{"compound": "O12 Rb4 Re2 W1", "space_group": "C2", "method": "r²SCAN", "net moment [μB per atom]": 0.00}